DFT results

compound & space group & functional & remark & energy of mixing from SiC and SnC in the F-43m structure [meV/atom] \\
\hline
SnSiC$_2$ & #115 & WC & doubtful: it includes the strain energy of another functional's geometry & 100.8 \\